DFT-r2SCAN gives ZnInAlS4 (space group I-4) a density-of-states mass of conduction electrons of 0.28 m_e, a conduction band effective density of states Nc at 300 K of 3.7e+18 cm⁻³, a splitting between the lowest and second-lowest conduction bands of 0.92 eV, an effective mass of a hole (m*h) of 1.3 m_e, a DOS effective mass m*_DOS (holes) of 5.0 m_e and a 300 K effective density of valence-band states NV of 2.8e+20 cm⁻³. DFT-r2SCAN gives Ba(AsF3)(AsF6)2 (space group P212121) a density-of-states mass of conduction electrons of 3.7 m_e, a conduction band effective density of states Nc at 300 K of 1.7e+20 cm⁻³, a splitting between the lowest and second-lowest conduction bands of 0.00 eV, an effective mass of a hole (m*h) of 12 m_e, a DOS effective mass m*_DOS (holes) of 11 m_e and a 300 K effective density of valence-band states NV of 8.8e+20 cm⁻³. DFT-r2SCAN predicts that FrCuH4 (space group C2/m) has a density-of-states mass of conduction electrons of 1.8 m_e, a conduction band effective density of states Nc at 300 K of 6e+19 cm⁻³, a splitting between the lowest and second-lowest conduction bands of 1.37 eV, an effective mass of a hole (m*h) of 2.7 m_e, a DOS effective mass m*_DOS (holes) of 2.7 m_e and a 300 K effective density of valence-band states NV of 1.1e+20 cm⁻³. r2SCAN+rVV10 gives Cs3PmAc2Te6 (space group C2/m) a density-of-states mass of conduction electrons of 1.2 m_e, a conduction band effective density of states Nc at 300 K of 3.3e+19 cm⁻³, a splitting between the lowest and second-lowest conduction bands of 0.26 eV, an effective mass of a hole (m*h) of 0.82 m_e, a DOS effective mass m*_DOS (holes) of 1.4 m_e and a 300 K effective density of valence-band states NV of 4.3e+19 cm⁻³. DFT-r2SCAN predicts that TlAg2PO4 (space group I222) has a density-of-states mass of conduction electrons of 0.97 m_e, a conduction band effective density of states Nc at 300 K of 2.4e+19 cm⁻³, a splitting between the lowest and second-lowest conduction bands of 2.54 eV, an effective mass of a hole (m*h) of 1.4 m_e, a DOS effective mass m*_DOS (holes) of 1.5 m_e and a 300 K effective density of valence-band states NV of 4.7e+19 cm⁻³. r2SCAN+rVV10 predicts that Ag2GeSiTe4 (space group Fmm2) has a density-of-states mass of conduction electrons of 0.24 m_e, a conduction band effective density of states Nc at 300 K of 3e+18 cm⁻³, a splitting between the lowest and second-lowest conduction bands of 2.02 eV, an effective mass of a hole (m*h) of 0.40 m_e, a DOS effective mass m*_DOS (holes) of 0.65 m_e and a 300 K effective density of valence-band states NV of 1.3e+19 cm⁻³. DFT-r2SCAN gives SmMoO4Cl (space group C2/m) a density-of-states mass of conduction electrons of 1.5 m_e, a conduction band effective density of states Nc at 300 K of 4.4e+19 cm⁻³, a splitting between the lowest and second-lowest conduction bands of 0.37 eV, an effective mass of a hole (m*h) of 1.8 m_e, a DOS effective mass m*_DOS (holes) of 9.9 m_e and a 300 K effective density of valence-band states NV of 7.8e+20 cm⁻³. r2SCAN+U gives manganese fluorosilicate (space group P21/c) a density-of-states mass of conduction electrons of 0.58 m_e, a conduction band effective density of states Nc at 300 K of 1.1e+19 cm⁻³, a CB1–CB2 separation within the CBM spin channel of 0.40 eV, an effective mass of a hole (m*h) of 17 m_e, a DOS effective mass m*_DOS (holes) of 16 m_e and a 300 K effective density of valence-band states NV of 1.6e+21 cm⁻³. r2SCAN+rVV10 gives KReO2F4 (space group P-421m) a density-of-states mass of conduction electrons of 28 m_e, a conduction band effective density of states Nc at 300 K of 3.7e+21 cm⁻³, a splitting between the lowest and second-lowest conduction bands of 0.00 eV and an energy spacing of the two uppermost valence bands of 0.00 eV.